Simulation summary

| crystal | symmetry | functional | result |
|---|---|---|---|
| Na6O(SeO4)2 | Fm-3m | DFT-r2SCAN | sodium electric field gradient (V_zz) -0.98 ×10²¹ V/m²; Na quadrupolar asymmetry parameter η_Q 0.00; unsigned quadrupole coupling constant (QCC) of Na 2.47 MHz; Na NQR frequency ν_NQR (highest line) 1.24 MHz; selenium electric field gradient (V_zz) 0.00 ×10²¹ V/m² |
| KNaO5Si2 | P21/c, monoclinic | DFT-r2SCAN | potassium electric field gradient (V_zz) -0.96 ×10²¹ V/m²; K quadrupolar asymmetry parameter η_Q 0.61; unsigned quadrupole coupling constant (QCC) of K 1.39 MHz; K NQR frequency ν_NQR (highest line) 0.738 MHz; sodium electric field gradient (V_zz) -1.28 ×10²¹ V/m²; Na quadrupolar asymmetry parameter η_Q 0.88 |
| Ag2BaSn2 | I4/mmm, tetragonal | DFT-r2SCAN | tin electric field gradient (V_zz) -15.7 ×10²¹ V/m²; Sn quadrupolar asymmetry parameter η_Q 0.00 |
| Ag2Ge2LaSr | P-3m1, trigonal | DFT-r2SCAN | strontium electric field gradient (V_zz) -2.10 ×10²¹ V/m²; Sr quadrupolar asymmetry parameter η_Q 0.00; unsigned quadrupole coupling constant (QCC) of Sr 15.5 MHz; Sr NQR frequency ν_NQR (highest line) 2.58 MHz; lanthanum electric field gradient (V_zz) 1.99 ×10²¹ V/m²; La quadrupolar asymmetry parameter η_Q 0.00 |
| VNi7 | Fm-3m | DFT-r2SCAN | vanadium electric field gradient (V_zz) 0.00 ×10²¹ V/m² |
| AgAsGe2O6 | C2/c, monoclinic | DFT-r2SCAN | arsenic electric field gradient (V_zz) -21.7 ×10²¹ V/m²; As quadrupolar asymmetry parameter η_Q 0.22; unsigned quadrupole coupling constant (QCC) of As 163 MHz; As NQR frequency ν_NQR (highest line) 82.3 MHz |
| Br13Cu4Rb3Tm2 | Pn-3, cubic | r2SCAN+rVV10 | rubidium electric field gradient (V_zz) 2.03 ×10²¹ V/m²; Rb quadrupolar asymmetry parameter η_Q 0.78; unsigned quadrupole coupling constant (QCC) of Rb 6.56 MHz; Rb NQR frequency ν_NQR (highest line) 3.60 MHz; copper electric field gradient (V_zz) 0.067 ×10²¹ V/m²; Cu quadrupolar asymmetry parameter η_Q 0.00 |
| BaPdSi2Zn | I-4m2, tetragonal | DFT-r2SCAN | silicon electric field gradient (V_zz) 2.00 ×10²¹ V/m²; Si quadrupolar asymmetry parameter η_Q 0.11 |
| Ca3In2Ga2 | C2/m | DFT-r2SCAN | indium electric field gradient (V_zz) -12.2 ×10²¹ V/m²; In quadrupolar asymmetry parameter η_Q 0.88; unsigned quadrupole coupling constant (QCC) of In 228 MHz; In NQR frequency ν_NQR (highest line) 35.5 MHz; gallium electric field gradient (V_zz) 5.20 ×10²¹ V/m²; Ga quadrupolar asymmetry parameter η_Q 0.61 |
| O12Rb2Te3Zr | R-3m, rhombohedral | DFT-r2SCAN | rubidium electric field gradient (V_zz) -0.62 ×10²¹ V/m²; Rb quadrupolar asymmetry parameter η_Q 0.00; unsigned quadrupole coupling constant (QCC) of Rb 2.02 MHz; Rb NQR frequency ν_NQR (highest line) 1.01 MHz; zirconium electric field gradient (V_zz) -4.89 ×10²¹ V/m²; Zr quadrupolar asymmetry parameter η_Q 0.00 |
| AsBr4Tl | C2/c, monoclinic | r2SCAN+rVV10 | thallium electric field gradient (V_zz) -7.88 ×10²¹ V/m²; Tl quadrupolar asymmetry parameter η_Q 0.00; arsenic electric field gradient (V_zz) -6.90 ×10²¹ V/m²; As quadrupolar asymmetry parameter η_Q 0.32; unsigned quadrupole coupling constant (QCC) of As 51.9 MHz; As NQR frequency ν_NQR (highest line) 26.4 MHz |
| Sc3Ti4 | P63/m, hexagonal | DFT-r2SCAN | scandium electric field gradient (V_zz) 1.93 ×10²¹ V/m²; Sc quadrupolar asymmetry parameter η_Q 0.97; unsigned quadrupole coupling constant (QCC) of Sc 10.3 MHz; Sc NQR frequency ν_NQR (highest line) 1.98 MHz |
| C14H17BrCl2N2S | P-1, triclinic | r2SCAN+rVV10 | sulfur electric field gradient (V_zz) 18.6 ×10²¹ V/m²; S quadrupolar asymmetry parameter η_Q 0.76; unsigned quadrupole coupling constant (QCC) of S 31.2 MHz; S NQR frequency ν_NQR (highest line) 17.0 MHz |
| GaLaPRh2 | P4/nmm, tetragonal | DFT-r2SCAN | lanthanum electric field gradient (V_zz) 5.71 ×10²¹ V/m²; La quadrupolar asymmetry parameter η_Q 0.00; unsigned quadrupole coupling constant (QCC) of La 28.5 MHz; La NQR frequency ν_NQR (highest line) 6.10 MHz; gallium electric field gradient (V_zz) -3.06 ×10²¹ V/m²; Ga quadrupolar asymmetry parameter η_Q 0.00 |
| Mg4NiPd3 | R-3m, rhombohedral | DFT-r2SCAN | nickel electric field gradient (V_zz) 0.27 ×10²¹ V/m²; Ni quadrupolar asymmetry parameter η_Q 0.00; unsigned quadrupole coupling constant (QCC) of Ni 1.06 MHz; Ni NQR frequency ν_NQR (highest line) 0.530 MHz |
| Sr3ZnNiO6 | R-3c | r2SCAN+U | strontium electric field gradient (V_zz) -6.30 ×10²¹ V/m²; Sr quadrupolar asymmetry parameter η_Q 0.95; unsigned quadrupole coupling constant (QCC) of Sr 46.5 MHz; Sr NQR frequency ν_NQR (highest line) 7.14 MHz; zinc electric field gradient (V_zz) -4.90 ×10²¹ V/m²; Zn quadrupolar asymmetry parameter η_Q 0.00 |